Computed values

C9H11NOS (P-1) by HSE06 hybrid DFT => calculated E_gap 3.94 eV
AgLa2Ni (No. 123) by r2SCAN meta-GGA => maximum ρλ over the transport axes 11.0 ×10⁻¹⁶ Ω m²
Ga2O6Sr3 (No. 148) by PBE0 => mean atomic volume 16.2 Å3/atom
NbO4Si (No. 141), temperature: 300 K by r2SCAN meta-GGA => grain-interior phonon thermal conductivity parallel to a at 100 nm grain size 11 W/mK, b-axis lattice thermal conductivity of a single 100 nm grain 11 W/mK, grain-interior phonon thermal conductivity parallel to c at 100 nm grain size 17 W/mK
cubic potassium antimonide, point defect V_Sb, under the most favorable growth conditions for the defect by r2SCAN+rVV10 with HSE06 band edges => defect formation enthalpy with the Fermi energy at midgap 0.58 eV
Al4AuRhY2 (No. 38) by r2SCAN meta-GGA => elastic modulus c44 49.3 GPa, elastic modulus c55 60.2 GPa, elastic modulus c66 93.2 GPa
HfZrO4 (Pc), Ga on Hf's site next to Ti on Hf's site, an ordered alloy by HSE06 hybrid DFT => total spin moment for q = 0 1 μ_B, total spin moment for q = -1 0 μ_B, total spin moment for q = -2 1 μ_B, total spin moment for q = -3 2 μ_B
Cu2GaLa (No. 166) by r2SCAN meta-GGA => DOS(EF) 0.67 per eV per atom
ScAlO3 (P21/m) by rigid-ion Morse (force field) => lowest optical-branch frequency at the BZ center (negative for an imaginary mode) 129.9 cm-1
O12Ta2Y5 (No. 12) by r2SCAN meta-GGA => formation enthalpy -3.63 eV/atom
BYF (No. 12), electrons as charge carriers by r2SCAN + spin-orbit coupling => thermoelectric power (TEP) at 900 K with doping of 1e+18 per cubic centimetre -742 μV K⁻¹, thermoelectric power (TEP) at 900 K with doping of 1e+19 per cubic centimetre -544 μV K⁻¹, thermoelectric power (TEP) at 900 K with doping of 1e+20 per cubic centimetre -349 μV K⁻¹, thermoelectric power (TEP) at 900 K with doping of 1e+21 per cubic centimetre -174 μV K⁻¹
NbO4Sn (No. 8) by HSE06 hybrid DFT => calculated lowest direct bandgap 2.29 eV, calculated band-gap energy (incl. SOC) 1.88 eV